Computed values

## W2O3(PO4)2 (P21/m)
r²SCAN results
shortest P–O bond length: 1.50 Å
shortest W–O bond length: 1.69 Å

## film of cubic La (111) on hexagonal Tm (0001)
r2SCAN+rVV10 results
ideal work of separation: 2.07 J/m^2
shortest interatomic distance across the interface: 3.23 Å
work function difference (La minus Tm): -0.0548 eV

## MnP-type MoAs, gap: HSE06, wavelength: 365, period: 100, width: 30, height: 150
an index that was given by hand results
remark: with an index that was given by hand
wire-grid extinction ratio (ER) at λ = 365 nm: 33.9 dB
wire-grid polarizer transmittance at 365 nm: 65 %
film n at 365 nm: 2.81
film k at 365 nm: 2.81

## NdSbTe (P4/nmm)
r2SCAN+rVV10 results
formation enthalpy: -1.4 eV per atom

## HgCd3Se4 (Pmn21), Hg on Cd's site, site 2a at 0 0.83 0.5, in the growth that favours it most
r2SCAN+rVV10 with HSE06 band edges results
formation energy (charge +2, Fermi level at VBM): 0.89 eV
formation energy (charge 0, Fermi level at VBM): 0.07 eV

## C30H20Cu4N2O16 (P-1)
r2SCAN+rVV10 results
Vzz at the N nucleus: -5.80 ×10²¹ V/m²
ηQ(N): 0.18
absolute value of eQV_zz/h at the nitrogen nucleus: 2.87 MHz
N NQR frequency ν_NQR (highest line): 2.28 MHz

## ordered In0.5Ga0.25Al0.25N (Imm2)
HSE06 results
a-axis length: 3.406 Å
length of lattice vector b: 9.238 Å
unit-cell edge length c: 6.734 Å
mass per unit volume: 5.993 g/cm³
mean nearest-neighbour (NN) spacing: 1.966 Å
d_min(Al–first shell): 1.924 Å

## Ag2AlBO4 (I-4)
r²SCAN results
me*: 0.41 m₀

## Hf6NO (R-3), at 3 GPa
HSE06 results
atomic volume: 17 Å³/atom

## rutile-type CaCl2, hole transport
r2SCAN with spin–orbit coupling results
absolute Seebeck coefficient S(T = 600 K) at doping level N = 1e+18 cm⁻³: 693 uV/K
absolute Seebeck coefficient S(T = 600 K) at doping level N = 1e+19 cm⁻³: 495 uV/K
absolute Seebeck coefficient S(T = 600 K) at doping level N = 1e+20 cm⁻³: 301 uV/K
absolute Seebeck coefficient S(T = 600 K) at doping level N = 1e+21 cm⁻³: 139 uV/K

## CoNi4 (R-3m), (01-12) surface, ending in Ni over Ni and Co
r²SCAN results
surface energy: 2.4 J/m^2

## copper nickel selenide Cu3NiSe4 (P-43m)
r²SCAN results
Vzz at the Cu nucleus: 0.82 ×10²¹ V/m²
ηQ(Cu): 0.00
absolute value of eQV_zz/h at the copper nucleus: 4.36 MHz
Cu NQR frequency ν_NQR (highest line): 2.18 MHz
Vzz at the Se nucleus: 3.11 ×10²¹ V/m²
ηQ(Se): 0.39

## Rb3P2Cl9 (P-3m1)
r2SCAN+rVV10 results
E_above_hull: 7 meV atom⁻¹
cohesive energy of the solid: 3.00 eV per atom
mass per unit volume: 2.85 g/cm³

## Ta-Pd compound TaPd2 (Immm), (013) facet
r²SCAN results
work function φ: 4.7 eV

## Co-Ni-Cu compound Co4NiCu (P-6)
LDA results
remark: without LO-TO splitting
highest Γ-point phonon frequency: 316 1/cm

## ordered GaAs0.75P0.25 (P-43m), P vacancy
r2SCAN with HSE06 band edges results
remark: further charges may be stable
300 K emission peak width (FWHM) for capture of a VBM hole by the 0 charge state: 0.37 eV

## Sr3Ga2Sb4 (C2/c)
r2SCAN+rVV10 results
root-mean-square displacement of strontium atoms along a at 298 K: 0.119 Å
u_rms(Sr) along b at 298 K: 0.110 Å
rms thermal displacement of Sr atoms parallel to c at 298 K: 0.141 Å
root-mean-square displacement of gallium atoms along a at 298 K: 0.113 Å
u_rms(Ga) along b at 298 K: 0.109 Å
rms thermal displacement of Ga atoms parallel to c at 298 K: 0.115 Å

## Sc-Hf-Ga compound Sc5HfGa3 (P6_3/mcm)
r²SCAN results
avg. Bader vol. (Sc): 13.3 Å3
avg. Bader vol. (Hf): 20.9 Å3
avg. Bader vol. (Ga): 31.2 Å3

## magnesium nickel silicide Mg2Ni3Si5 (Cmc2_1)
r²SCAN results
formation enthalpy: -0.3 eV per atom

## Cu2MnSnTe2Se2 (C2)
r2SCAN+rVV10 results
G: 20.1 GPa
E: 53.9 GPa
Poisson's ratio (μ): 0.34
mass per unit volume: 5.70 g/cm³
bulk modulus: 56.7 GPa
universal anisotropic index: 0.86

## KH2C10O8S4 (P-1)
r²SCAN results
average Bader charge of K: 0.91 e
average Bader charge of H: 0.66 e
average Bader charge of C: 0.59 e
average Bader charge of O: -1.25 e
average Bader charge of S: 0.47 e

## ordered Rb0.5K0.5OsO4 (I-4m2)
r²SCAN results
Curie point temperature: 13 K
molecular-field ordering temperature: 25 K
Curie–Weiss temperature: 25 K
magnon band width: 32 meV
spin wave stiffness D: 23 meV Å²
micromagnetic exchange stiffness: 0.08 pJ/m

## strontium bismuth oxide Sr3Bi2O (Cmcm)
r2SCAN+rVV10 results
atomic volume: 31 Å³/atom

## Cd-Ir-Al-Sn compound Cd2Ir2Al3Sn (Cm)
GGA-PBEsol results
atomic volume: 18 Å³/atom

## amorphous gallium-germanium-selenium (13 at.% Ga, 25 at.% Ge and 62 at.% Se)
r2SCAN+rVV10 results
remark: a learned potential made the glass; this method failed its lab check; its conductivities tend to be low
Allen-Feldman thermal conductivity at room temperature: 0.183 W m-1 K-1
thermal diffusivity D at room temperature: 0.132 mm²/s

## scandium zirconium nitride Sc2ZrN2 (Immm)
phonons alone in r2SCAN, at 300 K results
conduction-electron mean free path at room temperature calculated with r2SCAN plus any correction for spin-orbit interaction: 5.1 nm
resistivity due to phonon scattering at room temperature, calculated with the r2SCAN functional and any correction for spin-orbit interaction: 27.56 μΩ·cm

## barium lanthanum manganese oxide Ba4LaMn3O12 (R-3m)
r2SCAN+U results
formation enthalpy: -2.7 eV per atom

## niobium iron silicide Nb2FeSi2 (C2/m)
r²SCAN results
resistivity–mean free path product along the worst axis: 36.3 ×10⁻¹⁶ Ω m²

## titanium manganese cobalt germanide TiMnCo4Ge2 (Amm2)
r²SCAN results
highest magnetic moment on any atom: 3.39 μ_B
net magnetization: 0.85 T
modulus of the electron spin polarization P(EF): 100 %
energy of the lowest non-ferromagnetic order relative to the ferromagnetic state: 87 meV per magnetic atom
experiment: Co2Mn0.5Ti0.5Ge (alloy, Fm-3m): saturation moment per atom = 0.85 μB (low temperature compared to Tc, SQUID magnetometry)

## Rb3SeO4H (P-43m)
SG4 results
K0: 21 GPa

## La-Pd-Ga compound La2Pd3Ga5 (Ibam)
r²SCAN results
interband ε2 at 0.5 eV: 86
interband ε2 at 0.75 eV: 66
interband ε2 at 1 eV: 40
interband ε2 at 1.25 eV: 29
interband ε2 at 1.5 eV: 20
interband ε2 at 2 eV: 14

## indium telluride In2Te5 (I4/m), -1.5% biaxial strain in the (001) plane
HSE12s results
theoretical energy band gap: 1.6 eV